Calculated properties

Calculations on BPS4 (space group I222) (absolute temperature 600 K) with r2SCAN+rVV10 yield a cutoff frequency for 50% of the phonon heat transport of 166 1/cm and a cutoff frequency for 90% of the phonon heat transport of 288 1/cm. With r2SCAN+U, we obtain for WMnMg2O6 (space group R3) (absolute temperature 600 K) a cutoff frequency for 50% of the phonon heat transport of 62 1/cm and a cutoff frequency for 90% of the phonon heat transport of 154 1/cm. With DFT (r2SCAN), we obtain for NiSeS (space group P213) (absolute temperature 600 K) a cutoff frequency for 50% of the phonon heat transport of 72 1/cm and a cutoff frequency for 90% of the phonon heat transport of 130 1/cm. With DFT (r2SCAN), we obtain for Ru2Ca3O7 (space group Cmc21) (absolute temperature 600 K) a cutoff frequency for 50% of the phonon heat transport of 71 1/cm and a cutoff frequency for 90% of the phonon heat transport of 210 1/cm.